Calculations on O8 Pb1 Sn3 (Pmmm) with r2SCAN+rVV10 yield a unit cell volume of 149.6 Å³ and a number of atoms in the cell of 12.

With r2SCAN+rVV10, we obtain for Br6 In1 Tl1 Zr1 (P-31c) a unit cell volume of 645.8 Å³ and a number of atoms in the cell of 18.

With MACE-MPA-0 (machine-learned potential), we obtain for Ge1 O3 Ti1 (Amm2) a unit cell volume (10 atoms) of 125.2 Å³.

Calculations on Al16 Hf1 La47 (I4/mmm) with r2SCAN yield a unit cell volume of 3931 Å³ and a number of atoms in the cell of 128.

Calculations on ZrTa3Re4 (Im-3m) with r2SCAN yield a unit cell volume (16 atoms) of 264.8 Å³.

With EAM (force field), we obtain for TaPt4Ni4 (I4/mmm) a unit cell volume (Z = 2) of 239.7 Å³.

Calculations on L12 titanium trialuminide with EAM (force field) yield a unit cell volume of 66.45 Å³ and a number of atoms in the cell of 4.

With optPBE-vdW, we obtain for Ba2 Ca1 Pb1 S4 (P2/m) a unit cell volume (8 atoms) of 233.7 Å³.

Calculations on Ca3 La2 N4 (P-3m1) with r2SCAN yield a unit cell volume (18 atoms) of 334.4 Å³.

Calculations on Br3 S1 (Cm) with rev-vdW-DF2 yield a unit cell volume of 466.0 Å³ and a number of formula units Z of 4.

With PET-OMat-S (machine-learned potential), we obtain for CaZn5Te6 (P-31m) a unit cell volume of 309.6 Å³, a number of formula units Z of 1 and a volume per atom of 25.80 Å³.

With r2SCAN, we obtain for La2YGaO6 (P21/c) a unit cell volume (20 atoms) of 271.0 Å³.

With r2SCAN+U, we obtain for Ba7Cu4HgIr4O24 (P2) a unit cell volume (40 atoms) of 531.2 Å³ and a volume per atom of 13.28 Å³.

Calculations on O4 Pb1 Y2 (Fd-3m) with r2SCAN yield a unit cell volume (56 atoms) of 941.9 Å³.

With r2SCANh, we obtain for Mg4CdS5 (I-4m2) a unit cell volume of 462.8 Å³, a number of formula units Z of 2 and a volume per atom of 23.14 Å³.

With r2SCAN, we obtain for Ca3 S1 Se2 (Pm) a unit cell volume (12 atoms) of 351.5 Å³.